Q: What does r²SCAN+rVV10 give for a film of tetragonal TaRu(101) on hexagonal AlN(11-20) (remark: this method failed a lab check: work of separation)?
A: The work of separation is 3.07 J/m².

Q: What does r²SCAN+rVV10 give for SiO<sub>2</sub>-BaO glass (36 mol% BaO, balance SiO<sub>2</sub>) (remark: a learned potential made the glass)?
A: The electronic dielectric constant is 2.67 and the ε(0) is 8.97.

Q: What does r²SCAN+rVV10 give for KCeGeSe<sub>4</sub>(10-1) surface in P2<sub>1</sub> (Ce termination above Se, from the bulk band edges)?
A: The VBM depth below vacuum is 4.1 eV.

Q: What does r2SCAN give for the barium lithium oxide BaLi<sub>2</sub>O<sub>2</sub> in I4<sub>1</sub>/amd?
A: The calculated band-gap energy is 3.4 eV.

Task: estimate the HSE06 result for the zinc iron tin fluoride ZnFeSnF<sub>6</sub> in C2.
Answer: optical dielectric constant 2.67, optical index n 1.64, Δn 0.016, reflectance in the transparent region below the gap 0.058 and electronic polarizability α<sub>e</sub> 11.1 Å³ per formula unit

Q: What does r2SCAN give for mercury tetraborate (HgB<sub>4</sub>O<sub>7</sub>) in Pmn2<sub>1</sub>?
A: The valence-band separation E<sub>v1</sub> − E<sub>v2</sub> is 0.00 eV.

Q: What does HSE12s give for Hf<sub>2</sub>SnS<sub>4</sub>Se<sub>2</sub> in P3m1 (at 1 GPa)?
A: The calculated smallest direct gap is 2.077 eV.

Task: estimate the r2SCAN result for intermetallic TaNb<sub>2</sub>In in P4/mmm.
Answer: Re ε<sub>r</sub> at 633 nm wavelength 3.9 and absorptive part ε<sub>2</sub> of the complex permittivity for 633 nm light 25

Q: What does r2SCAN give for BaGeV<sub>2</sub>O<sub>8</sub> in P-3?
A: The bulk/shear modulus ratio is 1.05, the longitudinal elastic wave velocity (v<sub>l</sub>) is 4.57 km/s, the S-wave velocity V<sub>S</sub> is 2.96 km/s, the Debye sound velocity v<sub>D</sub> is 3.24 km/s, the Debye characteristic temperature is 398 K and the minimum lattice thermal conductivity κ<sub>min</sub> is 0.99 W m⁻¹ K⁻¹.

Task: estimate the r²SCAN+U+rVV10 result for the potassium thallium tungsten chloride KTl<sub>2</sub>WCl<sub>8</sub> in P2/m.
Answer: electron effective mass m* 2.60 m_0

Task: estimate the r²SCAN+rVV10 result for Fm-3m AcH2(110) on R-3 Ba2BiSbO6(11-20).
Answer: minimum atom–atom distance between film and substrate 2.42 Å and interface dipole barrier -1.08 eV

Task: estimate the r2SCAN result for germanium monosulfide (GeS) in P2<sub>1</sub>2<sub>1</sub>2<sub>1</sub>.
Answer: Frohlich constant for electrons 0.835, polaron binding energy for electrons 25 meV, Fröhlich coupling constant α for holes 1.08, stabilisation energy of the hole polaron 33 meV, polaronic hole mass 1.1 m_0 and mean LO phonon frequency ω<sub>LO</sub> 30 meV